Calculated properties

1. Nd2HgO4 in C2/m: DFT-r2SCAN first moment of the normalized neodymium partial phonon density of states 145 cm-1, first moment of the normalized mercury partial phonon density of states 98 cm-1, first moment of the normalized oxygen partial phonon density of states 385 cm-1
2. SrCaAl2Si2N6 in P1: DFT-r2SCAN (remark: signs depend on the cell's orientation) EO coefficient r61 -0.20 pm/V, EO coefficient r22 -0.19 pm/V, EO coefficient r42 -0.18 pm/V, EO coefficient r21 0.17 pm/V, EO coefficient r32 0.13 pm/V, EO coefficient r43 0.07 pm/V